DFT results

orthorhombic Fe3Ir5 (Cmmm, No. 65), (221) surface plane, slab: large
functional: learned potential, on a structure that it relaxed and DFT didn't
ΔE_H* (MLFF energy and relaxation, not DFT-relaxed): -0.60 eV
MLIP adsorption energy of CO at the MLIP-relaxed geometry, without DFT relaxation: -2.026 eV
MLIP adsorption energy of H relative to that of CO (MLIP-relaxed structure, no DFT relaxation): 1.43 eV